DFT results

Task: estimate the r2SCAN+rVV10 shifted to the HSE06 gap result for Cs6Po2O [P-3m1, No. 164].
Answer: long-wavelength refractive index 2.13, electronic contribution to the dielectric constant 4.55, real part of the complex refractive index at 589 nm 2.33, long-wavelength birefringence 0.027, Δn at 589 nm 0.064 and E_onset (direct absorption, α = 1/μm) 2.43 eV

Q: What does r2SCAN+rVV10 shifted to the HSE06 gap give for TeSe2 [R-3m, No. 166]?
A: The long-wavelength refractive index is 4.88, the electronic contribution to the dielectric constant is 23.9, the real part of the complex refractive index at 589 nm is 5.37, the long-wavelength birefringence is 0.459, the Δn at 589 nm is 0.402 and the E_onset (direct absorption, α = 1/μm) is 0.83 eV.

Q: What does r2SCAN shifted to the HSE06 gap with spin–orbit coupling give for Cs3BiAs2O8 [P-3m1, No. 164]?
A: The long-wavelength refractive index is 1.82, the electronic contribution to the dielectric constant is 3.31, the real part of the complex refractive index at 589 nm is 1.86, the long-wavelength birefringence is 0.005, the Δn at 589 nm is 0.004 and the Abbe no. is 28.

Task: estimate the r2SCAN+rVV10 shifted to the HSE06 gap result for C10H17NO6 [P2_1, No. 4].
Answer: long-wavelength refractive index 1.60, electronic contribution to the dielectric constant 2.55, real part of the complex refractive index at 589 nm 1.61, long-wavelength birefringence 0.031, Δn at 589 nm 0.034 and Abbe no. 65

Task: estimate the r2SCAN+rVV10 shifted to the HSE06 gap result for Np3HgRb2S8 [R3m, No. 160].
Answer: long-wavelength refractive index 2.19, electronic contribution to the dielectric constant 4.80, real part of the complex refractive index at 589 nm 2.37, long-wavelength birefringence 0.309, Δn at 589 nm 0.447 and E_onset (direct absorption, α = 1/μm) 2.44 eV

Q: What does r2SCAN+rVV10 shifted to the HSE06 gap give for SrNaAs [P-62m, No. 189]?
A: The long-wavelength refractive index is 2.74, the electronic contribution to the dielectric constant is 7.50, the real part of the complex refractive index at 589 nm is 3.32, the long-wavelength birefringence is 0.021, the Δn at 589 nm is 0.007 and the E_onset (direct absorption, α = 1/μm) is 1.76 eV.

Q: What does r2SCAN+rVV10 shifted to the HSE06 gap give for CsCaInCl6 [P312]?
A: The long-wavelength refractive index is 1.62, the electronic contribution to the dielectric constant is 2.64, the real part of the complex refractive index at 589 nm is 1.65, the long-wavelength birefringence is 0.005, the Δn at 589 nm is 0.006 and the Abbe no. is 40.

Task: estimate the r2SCAN+rVV10 shifted to the HSE06 gap result for Ca3In2As4 [Pnnm].
Answer: long-wavelength refractive index 3.22, electronic contribution to the dielectric constant 10.4, real part of the complex refractive index at 589 nm 3.71, long-wavelength birefringence 0.115, Δn at 589 nm 0.315 and E_onset (direct absorption, α = 1/μm) 1.06 eV

Q: What does r2SCAN+rVV10 shifted to the HSE06 gap give for C4H6N2O4 [P-1, No. 2]?
A: The long-wavelength refractive index is 1.64, the electronic contribution to the dielectric constant is 2.69, the real part of the complex refractive index at 589 nm is 1.66, the long-wavelength birefringence is 0.352, the Δn at 589 nm is 0.375 and the Abbe no. is 43.

Q: What does r2SCAN+U shifted to the HSE06 gap give for FeLaF6 [Fm-3m, No. 225]?
A: The long-wavelength refractive index is 1.43, the electronic contribution to the dielectric constant is 2.04, the real part of the complex refractive index at 589 nm is 1.44, the Abbe no. is 52, the E_onset (direct absorption, α = 1/μm) is 6.33 eV and the calculated energy difference ΔE (absorption onset minus band gap) is 0.84 eV.

Task: estimate the r2SCAN+rVV10 shifted to the HSE06 gap result for C17H13FO4S [P-1, No. 2].
Answer: long-wavelength refractive index 1.91, electronic contribution to the dielectric constant 3.64, real part of the complex refractive index at 589 nm 2.04, long-wavelength birefringence 0.612, Δn at 589 nm 0.846 and E_onset (direct absorption, α = 1/μm) 2.97 eV

Task: estimate the r2SCAN+rVV10 shifted to the HSE06 gap result for BaLiP [P-6m2, No. 187].
Answer: long-wavelength refractive index 2.78, electronic contribution to the dielectric constant 7.75, real part of the complex refractive index at 589 nm 3.32, long-wavelength birefringence 0.340, Δn at 589 nm 0.138 and E_onset (direct absorption, α = 1/μm) 1.38 eV